Simulation summary

film of SrIn2P2 (0001) on BAs (111)B
functional: r2SCAN+rVV10 with HSE06 band edges
valence offset (film less substrate): 0.202 eV
conduction offset (film less substrate): -0.550 eV

P-4m2 InGaSb2(100) [zincblende (110)] on Cmcm Gd3NbO7(100)
functional: r2SCAN+rVV10 with HSE06 band edges
remark: 4f levels left out
valence offset (film less substrate): 2.92 eV
conduction offset (film less substrate): -1.22 eV

film of InGaP2 (112) [zincblende (110)] on AlInP2 (112) [zincblende (110)], lattice match 2
functional: r2SCAN+rVV10 with dielectric-dependent hybrid r2SCAN band edges
remark: not checked against measurements
valence offset (film less substrate): 0.32 eV
conduction offset (film less substrate): -0.16 eV

film of InP (100) on RuP2 (101)
functional: r2SCAN+rVV10 with HSE06 band edges
valence offset (film less substrate): -0.349 eV
conduction offset (film less substrate): -0.0130 eV

Pmc21 InGaN2(100) [wurtzite (11-20)] on Pbam Bi2Al4O9(100)
functional: r2SCAN+rVV10 with HSE06 band edges
valence offset (film less substrate): 1.24 eV
conduction offset (film less substrate): -1.03 eV

film of MgGeP2 (101) on CuGaSe2 (101), lattice match 2
functional: HSE06
remark: this method missed its lab check
valence offset (film less substrate): -0.37 eV

film of BaCO3 (001) on monoclinic BiVO4 (11-1)
functional: r2SCAN+rVV10 with HSE06 band edges
valence offset (film less substrate): -0.46 eV
conduction offset (film less substrate): 2.67 eV

Cmc21 Cs2Se3(010) on F-43m GaAs(100)
functional: r2SCAN+rVV10 with HSE06 band edges
valence offset (film less substrate): -0.838 eV
conduction offset (film less substrate): -0.506 eV